First-principles data

Task: estimate the r2SCAN+U result for AgCoIrO6 (space group P-31c).
Answer: 11 component of the elastic stiffness tensor in Voigt notation 259 GPa, 12 component of the elastic stiffness tensor in Voigt notation 134 GPa, 13 component of the elastic stiffness tensor in Voigt notation 63.2 GPa, 33 component of the elastic stiffness tensor in Voigt notation 114 GPa, 44 component of the elastic stiffness tensor in Voigt notation 22.3 GPa and 15 component of the elastic stiffness tensor in Voigt notation -17.9 GPa

Task: estimate the r2SCAN+rVV10 result for C₂₄H₃₀Cl₂N₂O₆ (space group P1̄).
Answer: theoretical minimum direct band gap 3.97 eV

Q: What does r2SCAN meta-GGA give for PtZnAl (space group Cmcm)?
A: The CIE L* is 73, the CIELAB a* is 6, the CIELAB b* is -2 and the CIELAB chroma C* is 6.

Q: What does r2SCAN+rVV10 give for SnIr₂Se₅ (space group P2/m)?
A: The occupied Se 4p band center relative to the valence band maximum is -3.68 eV.

Q: What does r2SCAN meta-GGA give for ZrV₄S₈ (space group P6₃/mmc)?
A: The 11 component of the elastic stiffness tensor in Voigt notation is 144 GPa, the 12 component of the elastic stiffness tensor in Voigt notation is 15.7 GPa, the 13 component of the elastic stiffness tensor in Voigt notation is 37.2 GPa, the 33 component of the elastic stiffness tensor in Voigt notation is 143 GPa and the 44 component of the elastic stiffness tensor in Voigt notation is 47.3 GPa.

Q: What does r2SCAN shifted to the HSE06 gap give for cubic Ca₃AsN?
A: The α at 589 nm (direct transitions only) is 4.1 per μm and the ideal PCE at 0.5 μm absorber thickness (direct transitions only) is 29.8 %.

Q: What does r2SCAN meta-GGA give for Fe3PdPt2 (space group Imma)?
A: The normalized volume derivative of the magnetic moment, (V/M)(dM/dV) is 0.38 and the hydrostatic bulk modulus is 204 GPa.

Task: estimate the r2SCAN+U result for Ba₂CuAlF₉ (space group P2₁).
Answer: Cu-site Vzz 26.8 ×10²¹ V/m², EFG asymmetry parameter η at the Cu site 0.73, Cu quadrupolar coupling magnitude 142 MHz, highest NQR transition frequency for Cu 77.3 MHz, Al-site Vzz -0.99 ×10²¹ V/m² and EFG asymmetry parameter η at the Al site 0.61